DFT results

TaIrCo2 (P4/mmm) was studied in PBEsol, where its formation enthalpy equals -0.42 eV atom⁻¹. glaserite-type K3LuV2O8 was studied in r²SCAN, where its formation enthalpy equals -2.80 eV atom⁻¹. Within PBEsol, CaCd2Sb2 (calcium cadmium antimonide) (P-3m1) is found to have a formation enthalpy of -0.45 eV atom⁻¹. Within r²SCAN, YReB4 (yttrium rhenium boride) (Pbam) is found to have a formation enthalpy of -0.64 eV atom⁻¹. Within PBE, TaWO4 (tantalum tungsten oxide) (Cmmm) is found to have a formation enthalpy of -2.26 eV atom⁻¹. Within r²SCAN, BaCoRuAs2 (barium cobalt ruthenium arsenide) (I-4m2) is found to have a formation enthalpy of -0.71 eV atom⁻¹. Nd2BeSb4 (neodymium beryllium antimonide) (P-4m2) was studied in r2SCAN+rVV10, where its formation enthalpy equals -0.84 eV atom⁻¹. Within r²SCAN, LaCo3PtBe4 (I4mm) is found to have a formation enthalpy of -0.29 eV atom⁻¹.